First-principles data

| Crystal | Symmetry | System | Functional | Remark | Result |
|---|---|---|---|---|---|
| AgAuB2S4 | I-4 | - | PBEsol | - | electron effective mass 0.42 m0 |
| ordered La5Sn1.5Ge1.5 | P-62m | - | r2SCAN | - | theoretical E_gap 0.00 eV |
| KAg3SnSe4 | P-43m | - | PBEsol | - | lowest zone-center optical phonon frequency (negative if imaginary) 21.89 cm-1; double refraction (ne − no) 0.000 |
| ScMnCoGe2 | I-4m2 | - | r2SCAN | - | ΔEf -0.45 eV per atom |
| MgFe2PdO6 | R3 | gap: own, wavelength: 589, thickness: 200 | r²SCAN+U | - | theoretical absorption onset relative to the band gap 0.01 eV; theoretical Kane energy at the minimum direct band gap 0.17 eV; refractive index at a wavelength of 589 nm 3.54; birefringence at a wavelength of 589 nm 0.411 |
| AcBr2I | Cmcm | +3% uniaxial strain along [010], other dimensions held | r2SCAN | - | εs 10.0 |
| ScAuIn | P6_3/mmc | (10-10) surface plane, 12.4 Å film | SOGGA | - | theoretical E_gap 0.00 eV |
| HfFe4Al | F-43m | V_Fe^{0}, 24-atom cell | r2SCAN | - | average DOS within approximately ±0.4 eV of the Fermi level 0.709 states/eV per atom; spin polarization near EF -31.64 %; M_tot per cell 30.86 Bohr magnetons; maximum atom-resolved spin moment 2.528 Bohr magnetons |
| Li3NbS2Se2 | Cc | - | PBE0 | doubtful: it includes the strain energy of another functional's geometry | energy relative to the Cmm2 ordering 0.985 meV/atom |
| La4CoSnBi | P2_1/m | V_La^{0} (next to 2 Bi, 1 Co, 4 La and 3 Sn), 28-atom cell | r2SCAN | - | average DOS within approximately ±0.4 eV of the Fermi level 0.536 states/eV per atom |
| Mg2ZnTe3 | Cc | - | r2SCAN | - | V/N 32.0 A^3/atom |
| CaBiO3 | P2_1/c | (010) surface plane, O-terminated, with O and CaO beneath, from the bulk band edges | HSE06 | - | surface electron affinity χ 3.67 eV |
| DyCrTeO6 | P-31c | - | r²SCAN+U and HSE06 | - | εs 12.0 |
| TiW3 | P4/mmm | - | r2SCAN | - | second-order elastic constant C11 354 GPa; second-order elastic constant C12 209 GPa; second-order elastic constant C13 212 GPa; second-order elastic constant C33 372 GPa; second-order elastic constant C44 67.4 GPa; second-order elastic constant C66 95.9 GPa |
| spinel HgCr2O4 | - | (100) surface plane | r²SCAN+rVV10 | - | surface semilocal EA 4.61 eV; surface ionisation potential from a semi-local functional 5.35 eV |
| Y2NiGe6 | Cmmm | - | r2SCAN | - | unscreened free-electron (Drude) plasma energy 4.72 eV; minimum principal-axis bare plasma energy ħω_p,min 2.23 eV; lowest-energy plasmon 16.14 eV; localised surface plasmon Q factor (−ε1/ε2) for 633 nm light 0.10; solar energy absorption of an opaque layer 40 %; visible light transmittance of a 10 nm film 22 % |
| SrGe4O9 | P321 | - | HSE06 | - | net spin moment 0.00 μB/atom |
| LiTl2VCl5 | Cmc2_1 | - | r²SCAN+U+rVV10 | - | vanadium site moment 2.50 Bohr magnetons |
| VSnS3Se | P3m1 | - | HSE06+D3(BJ) | - | net spin moment 0.18 μB/atom |
| C18H20O8P2Pb | C2 | - | r²SCAN+rVV10 | - | distance between the nearest hydrogen and oxygen atoms 1.02 Å; distance between the nearest hydrogen and carbon atoms 1.08 Å; distance between the nearest carbon and oxygen atoms 1.22 Å; nearest-neighbour C–C distance 1.39 Å; distance between the nearest phosphorus and oxygen atoms 1.52 Å; distance between the nearest lead and oxygen atoms 2.36 Å |
| K2Ca6Si4O15 | P2/c | Al_Si, site 4g at 0.22 0.21 0.24 | HSE06 | - | (+1/0) CTL above the VBM 0.25 eV; (+1/0) CTL below the CBM 6.40 eV; (0/−1) CTL above the VBM 1.12 eV; (0/−1) CTL below the CBM 5.54 eV |
| CuH10C10P2O2I | C2 | - | r²SCAN+rVV10 and r²SCAN | signs depend on the cell's orientation | e14 coefficient 0.01 C/m²; e16 coefficient -0.09 C/m²; e21 coefficient -0.04 C/m²; e22 coefficient -0.06 C/m²; e23 coefficient -0.03 C/m²; e25 coefficient 0.02 C/m² |
| CsAlCl4 | Pnma | neutral Cl vacancy (site 1 of 3), 24-atom cell | r²SCAN+D3(BJ)-ATM | - | M_tot per cell 1 Bohr magnetons; maximum atom-resolved spin moment 0.219 Bohr magnetons |
| PbLu2Te4 | P2/m | - | HSE06 | - | theoretical Eg^dir 1.81 eV; bandgap calculated with spin–orbit coupling (SOC) 1.17 eV; theoretical Eg^dir (with SOC) 1.26 eV |